DFT results

Task: estimate the r²SCAN+rVV10 result for orthorhombic VNiFr<sub>2</sub>S<sub>4</sub> (space group Fddd, no. 70).
Answer: splitting between the top valence band and the next same-spin band 0.00 eV

Task: estimate the hybrid DFT (HSE06) result for rhombohedral Sn<sub>2</sub>SeI<sub>2</sub> (space group R-3m, no. 166).
Answer: theoretical E<sub>g</sub> (1L) 1.43 eV

Task: estimate the r²SCAN+rVV10 result for MoP<sub>2</sub>(010)/Zn<sub>2</sub>SnO<sub>4</sub>(011) [spinel (111)].
Answer: shortest interatomic distance across the interface 2.15 Å and interfacial dipole -1.23 eV

Task: estimate the r²SCAN+rVV10 and r²SCAN result for tetragonal InRbTe<sub>2</sub> (space group I4/mcm, no. 140).
Answer: effective longitudinal optical phonon frequency 18 meV

Task: estimate the r²SCAN+rVV10 result for triclinic C<sub>5</sub>H<sub>3</sub>Ag<sub>2</sub>N<sub>2</sub>O<sub>5</sub>V (space group P-1, no. 2).
Answer: ΔE<sub>f</sub> -0.67 eV per atom

Task: estimate the r²SCAN+rVV10 result for rhombohedral CmBr<sub>2</sub>F (space group R3m, no. 160).
Answer: theoretical lowest direct bandgap 3.77 eV

Task: estimate the HSE06 + spin-orbit coupling result for C40 CrSi2 (space group P6222).
Answer: Seebeck coefficient S of the undoped material at 900 K 187 μV/K

Task: estimate the r²SCAN+rVV10 result for monoclinic Cu<sub>2</sub>CeK<sub>2</sub>Se<sub>4</sub> (space group C2/m, no. 12).
Answer: K 3p PDOS per atom integrated over occupied states 6.0, occupied K 3p band centre relative to the VBM -14.29 eV, Ce 5d PDOS per atom integrated over occupied states 2.2, Ce 4f PDOS per atom integrated over occupied states 1.1, occupied Ce 4f band centre relative to the VBM -1.18 eV and Cu 3d PDOS per atom integrated over occupied states 9.7

Q: What does r²SCAN + spin-orbit coupling give for p-type transport in vaterite-type YBO<sub>3</sub> (space group C2/c, no. 15)?
A: The Seebeck coefficient at 900 K and a carrier concentration of 1e+18 cm⁻³ is 827 μV/K, the Seebeck coefficient at 900 K and a carrier concentration of 1e+19 cm⁻³ is 628 μV/K, the Seebeck coefficient at 900 K and a carrier concentration of 1e+20 cm⁻³ is 430 μV/K and the Seebeck coefficient at 900 K and a carrier concentration of 1e+21 cm⁻³ is 231 μV/K.

Q: What does DFT (r2SCAN) give for orthorhombic ordered TiGe<sub>1.5</sub>Si<sub>0.5</sub> (space group C222<sub>1</sub>, no. 20)?
A: The plasma energy ħω_p is 5.0 eV, the Fermi-surface rms of the electron group velocity is 0.66 ×10⁶ m/s, the logarithmic average phonon frequency ω<sub>log</sub> is 22 meV, the coupling-weighted RMS phonon energy is 26 meV, the electron-phonon coupling constant λ times mean square phonon energy is 200 meV² and the energy below which phonons contribute 50% of the EPC constant λ is 24 meV.

Task: estimate the r²SCAN+rVV10 shifted to the HSE06 gap result for orthorhombic Sn<sub>2</sub>MnTe<sub>3</sub> (space group Pnma, no. 62).
Answer: theoretical absorption onset relative to the band gap 0.29 eV, direct-transition absorption onset at α = 10 × 10⁴ cm⁻¹ 1.71 eV, α<sub>direct</sub> at λ = 589 nm 38 per μm and ideal solar cell efficiency for a 0.5 μm thick absorber with direct absorption only 22.5 %

Q: What does MACE-MPA-0+D3(BJ) (machine-learned potential) give for monoclinic ordered CdSnP<sub>0.5</sub>Sb<sub>1.5</sub> (space group C2, no. 5) (ε<sub>biax</sub> = +1.2% in the (001) plane)?
A: The energy difference ΔE with respect to the unstrained lattice is 1.151 meV per atom and the mean in-plane stress (negative in compression) is 0.477 GPa.

Q: What does DFT (r2SCAN) give for tetragonal Ga<sub>2</sub>CuIr<sub>4</sub>Sc (space group P4/mmm, no. 123)?
A: The mean Bader basin volume V<sub>Bader</sub> of Sc is 8.7 Å³, the mean Bader basin volume V<sub>Bader</sub> of Ir is 18.4 Å³, the mean Bader basin volume V<sub>Bader</sub> of Cu is 9.7 Å³ and the mean Bader basin volume V<sub>Bader</sub> of Ga is 10.4 Å³.

Task: estimate the DFT (r2SCAN) result for tetragonal Pt<sub>3</sub>CaAs (space group P4/nmm, no. 129).
Answer: atomic volume 18.5 Å³/atom

Q: What does r²SCAN+rVV10 give for rhombohedral ordered Ba<sub>3</sub>As<sub>0.5</sub>P<sub>1.5</sub> (space group R3, no. 146)?
A: The m<sub>e</sub>* (DOS) is 0.30 mₑ, the effective conduction band density of states (300 K) is 4.1e+18 cm^-3, the energy of the next conduction band above the lowest one is 1.01 eV, the hole effective mass m<sub>p</sub>* is 2.1 mₑ, the density of states effective mass of holes is 6.8 mₑ and the valence band effective density of states N<sub>v</sub> at room temperature is 4.5e+20 cm^-3.

Q: What does DFT (r2SCAN) give for tetragonal Sn<sub>3</sub>Cu<sub>4</sub>MgSr<sub>2</sub> (space group P-4m2, no. 115)?
A: The Cu 3d PDOS per atom integrated over occupied states is 9.8, the centre of gravity of the occupied Cu 3d states with respect to the Fermi energy is -3.14 eV, the Sn 5s PDOS per atom integrated over occupied states is 1.6, the centre of gravity of the occupied Sn 5s states with respect to the Fermi energy is -7.50 eV, the Sn 5p PDOS per atom integrated over occupied states is 3.7 and the centre of gravity of the occupied Sn 5p states with respect to the Fermi energy is -2.47 eV.

Task: estimate the DFT (PBEsol) result for a substitutional Co impurity at the Mo site in trigonal Mo<sub>2</sub>C (space group P-31m, no. 162) (1 in every 18 substituted).
Answer: average DOS within approximately ±0.4 eV of the Fermi level 0.652 states/eV per atom

Task: estimate the DFT (r2SCAN) result for orthorhombic AlCu<sub>4</sub>Ca (space group Cmmm, no. 65).
Answer: elastic stiffness constant C<sub>44</sub> 40.9 GPa, elastic stiffness constant C<sub>55</sub> 54.3 GPa and elastic stiffness constant C<sub>66</sub> 40.2 GPa

Task: estimate the rVV10 result for trigonal Al<sub>2</sub>Zn<sub>2</sub>Se<sub>3</sub>Te<sub>2</sub> (space group P-3m1, no. 164).
Answer: lowest ω<sub>opt</sub>(Γ) (< 0 if imaginary) -100.1 cm⁻¹

Task: estimate the HSE06 + spin-orbit coupling result for the AlGaAs (Al fraction 0.9375)/AlAsP (P fraction 0.75) heterojunction (substrate: GaAs(001)).
Answer: conduction band discontinuity ΔE<sub>c</sub> (positive if higher in AlAs<sub>0.25</sub>P<sub>0.75</sub>) -0.384 eV, valence band discontinuity ΔE<sub>v</sub> (positive if higher in Al<sub>0.9375</sub>Ga<sub>0.0625</sub>As) 0.285 eV, theoretical band gap of Al<sub>0.9375</sub>Ga<sub>0.0625</sub>As 1.968 eV and theoretical band gap of AlAs<sub>0.25</sub>P<sub>0.75</sub> 1.870 eV

Q: What does r²SCAN shifted to the HSE06 gap give for rhombohedral In<sub>3</sub>O<sub>7</sub>P (space group R3m, no. 160)?
A: The ordinary refractive index at 589 nm is 1.79 and the n (E ∥ c, λ = 589 nm) is 1.82.

Q: What does r²SCAN + spin-orbit coupling give for triclinic ordered GeSe<sub>0.875</sub>S<sub>0.125</sub> (space group P-1, no. 2) (remark: The undoped crystal's own electrons and holes change the coefficient by 10 μV/K or more up to 10¹⁸ per cm³ at 900 K, and the second set's often at heavier doping and lower temperature too. Those values hang on the gap, and on giving electrons and holes the same relaxation time. r2SCAN usually makes a gap too narrow. HSE06 gives these bands a gap of 1.39 eV)?
A: The number density of carriers of each sign without doping at 600 K is 2.5e+15 cm^-3 and the number density of carriers of each sign without doping at 900 K is 1.9e+17 cm^-3.

Q: What does r²SCAN + spin-orbit coupling give for p-type transport in hexagonal BeZrSi (space group P6<sub>3</sub>/mmc, no. 194) (remark: The undoped crystal's own electrons and holes change the coefficient by 10 μV/K or more up to 10²¹ per cm³ at 300 K, up to 10²¹ at 600 K and up to 10²¹ at 900 K, and the second set's often at heavier doping and lower temperature too. Those values, of which some even have their sign reversed, hang on the overlap, and on giving electrons and holes the same relaxation time. HSE06 gives these bands no gap)?
A: The Seebeck coefficient at room temperature and a carrier concentration of 1e+18 cm⁻³ is -15 μV/K, the Seebeck coefficient at room temperature and a carrier concentration of 1e+19 cm⁻³ is -15 μV/K, the Seebeck coefficient at room temperature and a carrier concentration of 1e+20 cm⁻³ is -12 μV/K and the Seebeck coefficient at room temperature and a carrier concentration of 1e+21 cm⁻³ is 31 μV/K.

Task: estimate the DFT (PBEsol) result for cubic Cu<sub>5</sub>Zr (space group F-43m, no. 216).
Answer: average DOS within approximately ±0.2 eV of the Fermi level 0.568 states/eV per atom, Drude plasma energy ħω_p averaged over directions 4.080 eV and ρ<sub>0λ</sub> averaged over transport directions 10.72 10⁻¹⁶ Ω m²

Task: estimate the DFT (r2SCAN) result for Na2UW2O10 (space group P-1).
Answer: uranium electric field gradient (V<sub>zz</sub>) -76.1 ×10²¹ V/m² and electric field gradient asymmetry η at the uranium nucleus 1

Q: What does DFT (r2SCAN) give for α-V<sub>4</sub>As<sub>3</sub>?
A: The ΔE<sub>f</sub> is -0.61 eV per atom.

Task: estimate the r²SCAN with HSE06 band edges result for a substitutional C impurity at the O site in monoclinic NbLi<sub>3</sub>O<sub>4</sub> (space group P2/c, no. 13) (Wyckoff position 4g (0.27, 0.39, 0.5)) (remark: further charges may be stable).
Answer: no-phonon line energy for hole trapping by the defect in charge state -2 2.97 eV, lattice relaxation energy for hole capture by the -2 charge state 1.06 eV, average phonon energy ⟨ħω⟩ for hole trapping at a defect of charge -2 68 meV, lower limit of the Huang-Rhys parameter for hole capture at q = -2 15.6 and peak emission energy E<sub>em</sub> for hole capture at charge -2 (if radiative) 1.91 eV

Task: estimate the DFT (r2SCAN) result for monoclinic ZnNiY<sub>2</sub> (space group P2<sub>1</sub>/m, no. 11).
Answer: hyperbolic bandwidth 0.00 eV, CIE 1976 a,b chroma 5, lightness in CIE L*a*b* colour space 80, a* (CIE 1976 L*a*b*) -1, b* 5 and lowest principal plasma energy 2.54 eV

Task: estimate the DFT (r2SCAN) result for tetragonal AuMnTi<sub>2</sub> (space group P4/mmm, no. 123).
Answer: titanium electric field gradient (V<sub>zz</sub>) 0.64 ×10²¹ V/m², electric field gradient asymmetry η at the titanium nucleus 0.00, magnitude of C<sub>Q</sub>(Ti) 3.84 MHz, highest-frequency Ti NQR line 0.823 MHz, manganese electric field gradient (V<sub>zz</sub>) 0.55 ×10²¹ V/m² and electric field gradient asymmetry η at the manganese nucleus 0.00

Q: What does DFT (r2SCAN) give for orthorhombic Fe<sub>5</sub>Zr<sub>2</sub>B<sub>4</sub> (space group Fmmm, no. 69) (remark: metallic, and in good metals electrons carry most of the heat)?
A: The Pugh's ductility index (B/G) is 2.22, the longitudinal elastic wave velocity (v<sub>l</sub>) is 6.59 km s⁻¹, the transverse speed of sound is 3.50 km s⁻¹, the Debye velocity is 3.91 km s⁻¹, the T<sub>Debye</sub> is 523 K and the theoretical minimum κ<sub>L</sub> is 1.5 W/(m K).

Q: What does DFT (r2SCAN) give for orthorhombic ordered Mg<sub>0.25</sub>Zn<sub>0.75</sub>O (space group Pmn2<sub>1</sub>, no. 31)?
A: The elastic stiffness constant C<sub>44</sub> is 41.5 GPa, the elastic stiffness constant C<sub>55</sub> is 41.7 GPa and the elastic stiffness constant C<sub>66</sub> is 42.4 GPa.

Q: What does r²SCAN with HSE06 band edges give for a S-site vacancy in orthorhombic CuHoS<sub>2</sub> (space group Pnma, no. 62) (4c site (0.3, 0.25, 0.26), most favorable growth conditions for this defect) (remark: further charges may be stable)?
A: The ΔH<sub>f</sub> (E<sub>F</sub> = E<sub>VBM</sub> + E<sub>g</sub>/2) is 3.29 eV.